{"formula": "TlBiMnCl6", "sg": "P-31c", "xc": "r²SCAN+U+rVV10", "hull distance [meV per atom]": 29, "D_calc [g cm⁻³]": 4.17, "ΔEf with SOC [eV atom⁻¹]": -1.237}
{"formula": "RhCuTlCl₆", "sg": "C2", "xc": "r²SCAN+rVV10", "hull distance [meV per atom]": 59, "E_coh per atom [eV atom⁻¹]": 3.16, "D_calc [g cm⁻³]": 4.22, "ΔEf with SOC [eV atom⁻¹]": -0.894}
{"formula": "PtNiSc₂As₂", "sg": "Pm", "xc": "DFT-r2SCAN", "hull distance [meV per atom]": 39, "E_coh per atom [eV atom⁻¹]": 5.17, "D_calc [g cm⁻³]": 7.70, "ΔEf with SOC [eV atom⁻¹]": -1.140}
{"formula": "orthorhombic antiperovskite Sr₃SiO", "xc": "r²SCAN+rVV10", "hull distance [meV per atom]": 0.0, "E_coh per atom [eV atom⁻¹]": 4.23, "D_calc [g cm⁻³]": 4.03}